Computed values

r²SCAN+rVV10 gives NaCl(100) [Fm-3m] on top of Sr₃P₂O₈(0001) [R-3m] a separation work of 0.437 J/m^2, a d_min (film–substrate) of 2.21 Å and an interface dipole potential of 1.30 eV.

r²SCAN+rVV10 gives Bi(0001) on B-ended MoB₂(0001) (rhombohedral MoB₂ structure) an ideal work of separation (W_sep) of 0.96 J/m^2, an effective work of adhesion min(W_sep, 2γ_metal) of 0.62 J/m^2, a Young's contact angle of 0 deg and an interlayer distance at the interface of 2.55 Å.

r²SCAN+rVV10 predicts that Pnma PbBr2(100) on F-43m CdSe(110) has a separation work of 0.39 J/m^2, a d_min (film–substrate) of 2.74 Å and an interface dipole potential of 0.28 eV.

r²SCAN+rVV10 predicts that InSe(0001) [R3m] on top of MgBr₂(0001) [P-3m1] has a separation work of 0.22 J/m^2, a d_min (film–substrate) of 3.89 Å and an interface dipole potential of 0.09 eV.

r²SCAN+rVV10 gives I-42d CuInSe2(110) on P-4m2 Ga2AsP(112) [zincblende (110)], fit 2 a separation work of 1.43 J/m^2, a closest approach of atoms across the junction of 2.20 Å and an interface dipole energy of 0.05 eV.

r²SCAN+rVV10 predicts that ZrNi₃(10-10) [P6₃/mmc] on top of BaZrO₃(100) [Pm-3m] (remark: this method failed a lab check: work of separation) has a separation work of 2.23 J/m^2.

r²SCAN+rVV10 predicts that La₂O₃(0001) [P-3m1] on top of InSe(0001) [P6₃/mmc] has a separation work of 0.42 J/m^2, a d_min (film–substrate) of 3.36 Å and an interface dipole potential of 0.06 eV.

r²SCAN+rVV10 gives Yb(111) [Fm-3m] on top of Ca₄P₂O(001) [I4/mmm] (remark: this method failed a lab check: work of separation) a separation work of 0.818 J/m^2.

r²SCAN+rVV10 gives Cmc21 Sr2Nb2O7(010) on I4mm Pb2ZrTiO6(110) [perovskite (100)] a separation work of 1.16 J/m^2, a d_min (film–substrate) of 2.18 Å and an interface dipole potential of -0.19 eV.

r²SCAN+rVV10 gives K₃As(10-10) [P6₃/mmc] on top of SrMg₂As₂(0001) [P-3m1] a separation work of 0.49 J/m^2, a d_min (film–substrate) of 2.56 Å and an interface dipole potential of -1.14 eV.

r²SCAN+rVV10 predicts that TaB₂(0001) [P6/mmm] on top of AlGa₃N₄(010) [Cm] [wurtzite (11-20)] (remark: this method failed a lab check: work of separation) has a separation work of 3.00 J/m^2.

r²SCAN+rVV10 gives Ca₂Si(001) [Pnma] on top of La₂SiO₅(10-1) [P2₁/c] a separation work of 1.10 J/m^2, a d_min (film–substrate) of 2.27 Å and an interface dipole potential of 0.119 eV.

r²SCAN+rVV10 gives NbB₂(10-11) [P6/mmm] on top of BaCu₂O₂(101) [I4₁/amd] (remark: this method failed a lab check: work of separation) a separation work of 1.10 J/m^2.

r²SCAN+rVV10 predicts that Ca₃V₂O₈(100) [C2/m] on top of Ta₂O₅(100) [C2/c] has a separation work of 1.10 J/m^2, a d_min (film–substrate) of 1.98 Å and an interface dipole potential of -0.84 eV.

r²SCAN+rVV10 gives I-42d CuAlTe2(110) on Fddd SrN6(011) a separation work of 0.595 J/m^2, a d_min (film–substrate) of 1.93 Å and an interface dipole potential of 0.934 eV.

r²SCAN+rVV10 predicts that NaLuS₂(0001) [R-3m] on top of BAs(111)B [F-43m] has a separation work of 0.354 J/m^2 and a d_min (film–substrate) of 2.83 Å.

r²SCAN+rVV10 predicts that HoTl(100) [Pm-3m] on top of PdSe(001) [P4₂/mbc] (remark: this method failed a lab check: work of separation) has a separation work of 4.41 J/m^2.

r²SCAN+rVV10 predicts that Fm-3m CaSe(100) on I-42d AgInSe2(101) has a separation work of 0.36 J/m^2, a d_min (film–substrate) of 2.77 Å and an interface dipole potential of -1.03 eV.

r²SCAN+rVV10 gives NiAl(110) [Pm-3m] on top of MgMoN₂(0001) [P6₃/mmc], lattice match 2 (remark: this method failed a lab check: work of separation) a separation work of 1.82 J/m^2.

r²SCAN+rVV10 gives Pd₂Si(11-21) [P-62m] on top of AgGaTe₂(110) [I-42d] (remark: this method failed a lab check: work of separation) a separation work of 1.08 J/m^2.

r²SCAN+rVV10 gives Sr(111) on V-ended V₂AlC(0001) (211 MAX structure) an ideal work of separation (W_sep) of 2.00 J/m^2, an effective work of adhesion min(W_sep, 2γ_metal) of 0.86 J/m^2, a Young's contact angle of 0 deg and an interlayer distance at the interface of 2.91 Å.

r²SCAN+rVV10 predicts that MnIr(112) [P4/mmm] on top of UN₂(110) [Fm-3m] (remark: this method failed a lab check: work of separation) has a separation work of 3.26 J/m^2.

r²SCAN+rVV10 predicts that Sm₂O₂S(01-11) [P-3m1] on top of SrTiO₃(100) [Pm-3m] has a separation work of 1.65 J/m^2, a d_min (film–substrate) of 1.96 Å and an interface dipole potential of -0.546 eV.

r²SCAN+rVV10 predicts that P63/mmc AgAlO2(11-20) on P63mc GaN(10-10) has a separation work of 2.12 J/m^2, a d_min (film–substrate) of 1.89 Å and an interface dipole potential of -0.644 eV.